First-principles data

Crystal & Space group & Method & Remark & Result \\
\hline
rock-salt LaBi(100)/rhombohedral BaSnF6(10-10) interface & - & r2SCAN+rVV10 & this method failed a lab check: work of separation & work of separation (WoS) 0.672 J m⁻² \\
RbPbCl$_{3}$ & #62 & r2SCAN+rVV10 & - & D$_{calc}$ 4.09 g/cm^3; energy relative to competing phases 27 meV/atom; atomization energy per atom 3.37 eV per atom \\